DFT results

crystal  space group  theory  result
ScGaN₂  Pmc2₁  GGA-PBEsol  unit cell volume 101.2 Å³; number of formula units Z 2; volume per atom 12.65 Å³
Be₂SnZn₂Se₅  Imm2  HSE  cell volume V (Z = 2) 447.0 Å³
Sc2AlN3  R3  GGA-PBEsol  conventional cell volume (hexagonal axes) 439.2 Å³; number of atoms in the cell 36
ZnNi4O8  R-3m  r2SCAN+U  unit cell volume (hexagonal axes, 39 atoms) 410.3 Å³